Simulation summary

The (100) surface of rock-salt HgSe in Fm-3m (ending in HgSe over HgSe) was studied in r²SCAN, where its isotropic surface stress f (tensile positive) equals 1.5 N/m.

Within r²SCAN, the (112̄0) surface plane of Nb₃S₄ in P6₃/m (terminated by a half-occupied layer of S, with Nb beneath) is found to have an isotropic surface stress f (tensile positive) of 1.7 N/m.